Computed values

r²SCAN+D3 run on OsBr3 (space group P6_3/mcm, hexagonal) (remark: the magnetic order is undecided) finished: maximum atomic magnetic moment μ_max = 0.11 Bohr magnetons, saturation magnetization = 0.02 T, absolute spin polarisation at the Fermi level = 35 %, min(E_non-FM) − EFM = 2 meV per magnetic atom
r²SCAN+rVV10 run on BiGeRuO6 (space group P312, trigonal) finished: maximum atomic magnetic moment μ_max = 1.49 Bohr magnetons, saturation magnetization = 0.00 T, min(E_non-FM) − EFM = -59.6 meV per magnetic atom
r²SCAN+rVV10 run on LiSc6RuI12 (space group R-3, rhombohedral) finished: maximum atomic magnetic moment μ_max = 0.25 Bohr magnetons, saturation magnetization = 0.00 T
r²SCAN run on PaNiAg4 (space group Cmcm, orthorhombic) (remark: the magnetic order is undecided) finished: maximum atomic magnetic moment μ_max = 0.37 Bohr magnetons, saturation magnetization = 0.06 T, absolute spin polarisation at the Fermi level = 12 %, min(E_non-FM) − EFM = -1 meV per magnetic atom
r²SCAN+U run on beta-FeSO4 finished: maximum atomic magnetic moment μ_max = 3.44 Bohr magnetons, saturation magnetization = 0.00 T, min(E_non-FM) − EFM = -4 meV per magnetic atom; vs observed: FeSO4 (CrVO4 type, Cmcm): ordered moment 4.1 μB (for Fe)
r²SCAN run on CoGa2N3 (space group P-4m2, tetragonal) finished: maximum atomic magnetic moment μ_max = 1.53 Bohr magnetons, saturation magnetization = 0.00 T, absolute spin polarisation at the Fermi level = 0.00 %, min(E_non-FM) − EFM = -84 meV per magnetic atom
r²SCAN+rVV10 run on LaBiRuO5 (space group P-1) finished: maximum atomic magnetic moment μ_max = 1.00 Bohr magnetons, saturation magnetization = 0.00 T, min(E_non-FM) − EFM = -17 meV per magnetic atom
r²SCAN run on ZnFeSi2N4 (space group P2_1, monoclinic) finished: maximum atomic magnetic moment μ_max = 3.12 Bohr magnetons, saturation magnetization = 0.00 T, min(E_non-FM) − EFM = -90 meV per magnetic atom
r²SCAN run on CsK2Fe8Te8 (space group Immm, orthorhombic) finished: maximum atomic magnetic moment μ_max = 3.13 Bohr magnetons, saturation magnetization = 0.00 T, absolute spin polarisation at the Fermi level = 0.00 %, min(E_non-FM) − EFM = -111 meV per magnetic atom
r²SCAN run on Y2Mn3Se3Br6 (space group R3c) (remark: the magnetic order is undecided) finished: maximum atomic magnetic moment μ_max = 4.24 Bohr magnetons, saturation magnetization = 0.00 T, min(E_non-FM) − EFM = -96 meV per magnetic atom
r²SCAN run on Ti5Fe2SiC5 (space group P4/mmm, tetragonal) finished: maximum atomic magnetic moment μ_max = 2.05 Bohr magnetons, saturation magnetization = 0.00 T, absolute spin polarisation at the Fermi level = 0.00 %, min(E_non-FM) − EFM = -109 meV per magnetic atom
r²SCAN run on Cu2Sb-type MnAlGe finished: maximum atomic magnetic moment μ_max = 2.56 Bohr magnetons, saturation magnetization = 0.62 T, absolute spin polarisation at the Fermi level = 45 %, min(E_non-FM) − EFM = 24 meV per magnetic atom; vs observed: ordered moment 1.7 μB (Cu2Sb type, for Mn, M(I) site), saturation magnetisation 0.369 T (tetragonal, single crystal, 298 K, magnetization curves)
r²SCAN+rVV10 run on ZrVTe4 (space group I4/mmm) (remark: the magnetic order is undecided) finished: maximum atomic magnetic moment μ_max = 2.37 Bohr magnetons, saturation magnetization = 0.02 T, absolute spin polarisation at the Fermi level = 33 %, min(E_non-FM) − EFM = -192 meV per magnetic atom
HSE run on SrLa2Re4O12 (space group Pmm2, orthorhombic) finished: maximum atomic magnetic moment μ_max = 1.27 Bohr magnetons, saturation magnetization = 0.00 T
r²SCAN run on Sc3GaN4 (space group P3m1) (remark: the magnetic order is undecided) finished: maximum atomic magnetic moment μ_max = 0.22 Bohr magnetons, saturation magnetization = 0.01 T, absolute spin polarisation at the Fermi level = 44 %, min(E_non-FM) − EFM = 0.0 meV per magnetic atom
r²SCAN run on In3Ti2N5 (space group P-3, trigonal) (remark: the magnetic order is undecided) finished: maximum atomic magnetic moment μ_max = 0.19 Bohr magnetons, saturation magnetization = 0.01 T, absolute spin polarisation at the Fermi level = 11 %, min(E_non-FM) − EFM = 0.0 meV per magnetic atom